First-principles data

r²SCAN+rVV10 gives the Ni (111)/single-layer InSe junction a unrelaxed work of separation of 1.035 J/m², a spacing of 2.226 Å, a work function of the contact of 5.036 eV and a change of vacuum level on adding the sheet of -0.512 eV.
r²SCAN+rVV10 predicts that monolayer GaTe on Au(111) has a unrelaxed work of separation of 0.641 J/m², a spacing of 2.78 Å, a work function of the contact of 5.12 eV and a change of vacuum level on adding the sheet of -0.963 eV.
r²SCAN+rVV10 predicts that the TaS₂/single-layer GeS junction has a unrelaxed work of separation of 0.376 J/m², a spacing of 2.966 Å, a work function of the contact of 6.103 eV and a change of vacuum level on adding the sheet of -0.725 eV.
r²SCAN+rVV10 gives the Pd (111)/single-layer PbI₂ junction (remark: the sheet didn't stay whole) a unrelaxed work of separation of 1.182 J/m², a spacing of 2.442 Å, a work function of the contact of 5.319 eV and a change of vacuum level on adding the sheet of -0.524 eV.
r²SCAN+rVV10 gives the Td-WTe₂/single-layer GeSe junction a unrelaxed work of separation of 0.324 J/m², a spacing of 3.309 Å, a work function of the contact of 4.635 eV and a change of vacuum level on adding the sheet of 0.092 eV.
r²SCAN+rVV10 gives monolayer PtS2 on TiSe2 a unrelaxed work of separation of 0.328 J/m², a spacing of 2.99 Å, a work function of the contact of 5.53 eV and a change of vacuum level on adding the sheet of 0.0114 eV.
r²SCAN+rVV10 predicts that the VTe₂/single-layer SnSe junction has a unrelaxed work of separation of 0.389 J/m², a spacing of 3.285 Å, a work function of the contact of 4.807 eV and a change of vacuum level on adding the sheet of -0.166 eV.
r²SCAN+rVV10 predicts that the graphite/single-layer α-In₂Se₃ (tetrahedral In down) junction has a unrelaxed work of separation of 0.272 J/m², a spacing of 3.46 Å, a work function of the contact of 4.28 eV and a change of vacuum level on adding the sheet of 1.58 eV.
r²SCAN+rVV10 gives the Cu (110)/single-layer MoS₂ junction a unrelaxed work of separation of 1.11 J/m², a spacing of 2.15 Å, a work function of the contact of 4.47 eV and a change of vacuum level on adding the sheet of 0.254 eV.
r²SCAN+rVV10 predicts that monolayer BiOCl on PdBi2 has a unrelaxed work of separation of 0.276 J/m², a spacing of 3.39 Å, a work function of the contact of 3.81 eV and a change of vacuum level on adding the sheet of 0.545 eV.
r²SCAN+rVV10 predicts that the TaS₂/single-layer BiOI junction has a unrelaxed work of separation of 0.253 J/m², a spacing of 3.42 Å, a work function of the contact of 6.11 eV and a change of vacuum level on adding the sheet of -0.149 eV.
r²SCAN+rVV10 gives the NbS₂/single-layer phosphorene junction a unrelaxed work of separation of 0.348 J/m², a spacing of 3.28 Å, a work function of the contact of 6.26 eV and a change of vacuum level on adding the sheet of -0.952 eV.
r²SCAN+rVV10 predicts that the Au (110)/single-layer PtS₂ junction has a unrelaxed work of separation of 0.882 J/m², a spacing of 2.338 Å, a work function of the contact of 5.076 eV and a change of vacuum level on adding the sheet of 0.000 eV.
r²SCAN+rVV10 gives the Rh (111)/single-layer PtSe₂ junction a unrelaxed work of separation of 1.904 J/m², a spacing of 2.208 Å, a work function of the contact of 5.218 eV and a change of vacuum level on adding the sheet of -0.115 eV.
r²SCAN+rVV10 gives the Pb (111)/single-layer h-BN junction a unrelaxed work of separation of 0.287 J/m², a spacing of 3.674 Å, a work function of the contact of 3.792 eV and a change of vacuum level on adding the sheet of -0.371 eV.
r²SCAN+rVV10 gives monolayer MoSSe (Se side down) on TaN(110) a unrelaxed work of separation of 1.305 J/m², a spacing of 2.616 Å, a work function of the contact of 4.351 eV and a change of vacuum level on adding the sheet of 0.574 eV.
r²SCAN+rVV10 gives the PtTe/single-layer TiS₃ junction a unrelaxed work of separation of 0.369 J/m², a spacing of 3.237 Å, a work function of the contact of 4.781 eV and a change of vacuum level on adding the sheet of 0.281 eV.
r²SCAN+rVV10 predicts that monolayer HfSe2 on Ti(0001) has a unrelaxed work of separation of 2.529 J/m², a spacing of 2.073 Å, a work function of the contact of 4.745 eV and a change of vacuum level on adding the sheet of 0.045 eV.
r²SCAN+rVV10 gives monolayer HfS2 on Cu3Au(111) a unrelaxed work of separation of 0.890 J/m², a spacing of 2.307 Å, a work function of the contact of 4.797 eV and a change of vacuum level on adding the sheet of 0.242 eV.
r²SCAN+rVV10 predicts that the TaS₂/single-layer SnS₂ junction has a unrelaxed work of separation of 0.242 J/m², a spacing of 3.314 Å, a work function of the contact of 6.128 eV and a change of vacuum level on adding the sheet of -0.096 eV.
r²SCAN+rVV10 gives the WSi₂ (110)/single-layer GeS junction (remark: the sheet didn't stay whole) a unrelaxed work of separation of 1.550 J/m², a spacing of 2.478 Å, a work function of the contact of 4.290 eV and a change of vacuum level on adding the sheet of -0.084 eV.
r²SCAN+rVV10 predicts that monolayer MoSSe (S side down) on Ti(10-11) (remark: the sheet didn't stay whole) has a unrelaxed work of separation of 3.715 J/m², a spacing of 1.58 Å, a work function of the contact of 4.054 eV and a change of vacuum level on adding the sheet of 0.387 eV.
r²SCAN+rVV10 gives the Tl (0001)/single-layer SnS₂ junction a unrelaxed work of separation of 0.620 J/m², a spacing of 2.787 Å, a work function of the contact of 3.672 eV and a change of vacuum level on adding the sheet of 1.421 eV.
r²SCAN+rVV10 predicts that the IrO₂ (110)/single-layer ZrSe₃ junction (remark: the sheet didn't stay whole) has a unrelaxed work of separation of 0.968 J/m², a spacing of 2.00 Å, a work function of the contact of 6.034 eV and a change of vacuum level on adding the sheet of -1.106 eV.